{"compound": "SrIr", "space_group": "Pnma", "method": "PET-OMat-S (machine-learned potential)", "volume of the conventional unit cell [Å³]": 227.5, "number of formula units Z": 4}